Formula & Symmetry & Theory & Conventional cell volume (hexagonal axes) [Å³] & Number of atoms in the cell \\
\hline
Li$_4$Dy$_3$ScSe$_8$ & No. 166 & r²SCAN & 1080 & 48 \\